Simulation summary

| Formula | Symmetry | Case | Method | Remark | Result |
|---|---|---|---|---|---|
| Yb(IO3)3 | P21/c | - | r²SCAN | - | average Bader volume per Yb atom 12.2 Å3; average Bader volume per I atom 16.6 Å3; average Bader volume per O atom 15.3 Å3 |
| Li8Ta2O9 | P-1 | Ta on Li's site, site 2i at 0.29 0.63 0.05 | r2SCAN with HSE06 band edges | further charges may be stable | unpaired-spin count for q = +4 0.00; unpaired-spin count for q = +2 0.00; unpaired-spin count for q = 0 0.00; unpaired-spin count for q = -1 1; unpaired-spin count for q = -2 0.00 |
| GaNi2Ta | P63/mmc, no. 194 | - | r²SCAN | - | nickel electric field gradient (V_zz) -0.45 ×10²¹ V/m²; nickel electric field gradient (EFG) asymmetry parameter 0.00; unsigned quadrupole coupling constant (QCC) of Ni 1.77 MHz; highest pure quadrupole resonance frequency of nickel 0.885 MHz; tantalum electric field gradient (V_zz) -22.2 ×10²¹ V/m²; tantalum electric field gradient (EFG) asymmetry parameter 0.00 |
| MgTe4Zn3 | I-42m, no. 121 | p-type carriers | HSE06 + spin-orbit coupling | - | (PF/τ)_max (300 K) 6.1 ×10¹⁰ W/(m K² s); (PF/τ)_max (600 K) 18 ×10¹⁰ W/(m K² s); (PF/τ)_max (900 K) 33 ×10¹⁰ W/(m K² s) |
| Mg3Ni4In2 | P-3m1 | - | r²SCAN | - | volume 15 Å3/atom |
| CuInSc | P-6m2, no. 187 | - | r²SCAN | - | scandium electric field gradient (V_zz) -1.86 ×10²¹ V/m²; scandium electric field gradient (EFG) asymmetry parameter 0.00; unsigned quadrupole coupling constant (QCC) of Sc 9.88 MHz; highest pure quadrupole resonance frequency of scandium 2.12 MHz; copper electric field gradient (V_zz) 4.53 ×10²¹ V/m²; copper electric field gradient (EFG) asymmetry parameter 0.00 |
| AgBaCl8Sr2 | P-1, no. 2 | - | r2SCAN+rVV10 | - | m*_DOS (electrons) 13 m₀; effective density of states in the conduction band at 300 K 1.1e+21 cm⁻³; E(next same-spin CB) − E(lowest CB) 4.02 eV; hole DOS mass m_dh 14 m₀; N_v at 300 K 1.4e+21 cm⁻³; energy offset ΔE to the next same-spin valence band 0.51 eV |
| CNbTi2(110) | C2/m, no. 12 | 10.3 Å thick film | rev-vdW-DF2 | - | mean density of states in a window of roughly ±0.2 eV centred on E_F 0.996 states/eV per atom |